crystal; space group; case; method; remark; result
Cs2RbLuF6; Fm-3m; -; r²SCAN shifted to the HSE06 gap; -; "direct absorption onset at α = 10 μm⁻¹ 10.19 eV; direct absorption coefficient at 589 nm 0.00 per μm; photovoltaic efficiency limit of a 0.5 μm film from direct optical transitions 0.0 %"
MgCdZn4O6; Pmm2; -; r²SCAN; -; "volumetric mass density 5.492 g/cc; mean nearest-neighbour distance 1.991 Å; cell length a 3.272 Å; length of lattice vector b 3.273 Å; c lattice constant 13.96 Å; mean bond length between the O site and its 4 nearest neighbours 2.010 Å"
RbDy(SO4)2; Pnna; -; r²SCAN shifted to the HSE06 gap; 4f levels left out; "direct absorption onset at α = 1 μm⁻¹ 7.93 eV; calculated excess of the optical onset over the energy gap 0.15 eV; direct absorption onset at α = 10 μm⁻¹ 8.26 eV; direct absorption coefficient at 589 nm 0.00 per μm; photovoltaic efficiency limit of a 0.5 μm film from direct optical transitions 0.0 %"
Pd5Te; C2/m; neutral Pd vacancy, site 4i at 0.33 0 0.85, Pd-rich; r²SCAN; -; "unrelaxed defect formation energy 0.79 eV; change in net magnetic moment 0.0 μ_B"
Mg15Hf; P-6m2; -; r²SCAN; -; volume per atom 22 A^3/atom
Tm2O3; Ia-3; -; r²SCAN shifted to the HSE06 gap; -; "direct absorption onset at α = 10 μm⁻¹ 6.65 eV; direct absorption coefficient at 589 nm 0.00 per μm; photovoltaic efficiency limit of a 0.5 μm film from direct optical transitions 0.0 %"
C6H9KO8; P21; -; r²SCAN+rVV10 shifted to the HSE06 gap; -; "direct absorption onset at α = 1 μm⁻¹ 6.73 eV; calculated excess of the optical onset over the energy gap 0.42 eV; direct absorption onset at α = 10 μm⁻¹ 7.64 eV; direct absorption coefficient at 589 nm 0.00 per μm; photovoltaic efficiency limit of a 0.5 μm film from direct optical transitions 0.0 %"
Y3IrSn; Cmcm; -; r²SCAN; -; "Y-4d N(EF) per eV per Y atom 0.87; Ir-5d N(EF) per eV per Ir atom 0.30; Sn-5s N(EF) per eV per Sn atom 0.030; Sn-5p N(EF) per eV per Sn atom 0.45"
Y4Mg3Pd; P4/mmm; -; r²SCAN; -; "ε2^inter(3 eV) 8.9; ε2^inter(5 eV) 6.4"
skutterudite IrP3; -; carriers: holes, per-atom: 0.1; r²SCAN; -; "r2SCAN superconducting transition temperature at a doping of 0.1 holes per atom 0.0 K; anisotropic Tc at a doping of 0.1 holes per atom (r2SCAN) 0.1 K; r2SCAN electron-phonon coupling constant λ at a doping of 0.1 holes per atom 0.29; r2SCAN logarithmically averaged phonon energy ħω_log at a doping of 0.1 holes per atom 27.4 meV"
ZnS; P3m1; -; r²SCAN; -; "conduction-band Fröhlich electron–phonon coupling constant 0.530; electron polaron binding energy 23 meV; polaronic electron mass 0.21 m₀"
ordered Hg0.5Zn0.5Te; P-4m2; substitutional Li on the Hg site, in the growth that favours it most; r²SCAN+rVV10 with HSE06 band edges; -; "formation energy at the VBM for charge state +1 1.14 eV; formation energy at the VBM for charge state 0 0.52 eV; formation energy at the VBM for charge state -1 0.54 eV"
Ba2TeSe5; Cm; (110) surface, ending in Se over BaSe2, from the bulk band edges; r²SCAN+rVV10; -; surface ionization energy 4.9 eV
C4H4N2OS; P2_1/c; -; r²SCAN+rVV10; -; "Vzz(O) -12.4 ×10²¹ V/m²; asymmetry parameter of the electric field gradient at O 0.74; absolute value of eQV_zz/h at the oxygen nucleus 7.69 MHz; highest ν_NQR(O) 2.13 MHz; Vzz(S) 18.7 ×10²¹ V/m²; asymmetry parameter of the electric field gradient at S 0.89"
SrLu2O4; Fd-3m; -; r²SCAN; -; "avg. on-site spring constant k of Sr 151 N/m; avg. on-site spring constant k of Lu 238 N/m; avg. on-site spring constant k of O 160 N/m"
amorphous Al0.5Ba0.24Hf0.18La0.08O1.03N0.29; -; -; r²SCAN+rVV10; "a learned potential made the glass; this method failed its lab check; its conductivities tend to be low"; "Allen–Feldman thermal conductivity κAF at T = 100 K 0.312 W/(m·K); Allen–Feldman thermal conductivity κAF at T = 150 K 0.424 W/(m·K); Allen–Feldman thermal conductivity κAF at T = 200 K 0.508 W/(m·K); Allen–Feldman thermal conductivity κAF at T = 250 K 0.569 W/(m·K); Allen–Feldman thermal conductivity κAF at T = 400 K 0.672 W/(m·K); Allen–Feldman thermal conductivity κAF at T = 500 K 0.705 W/(m·K)"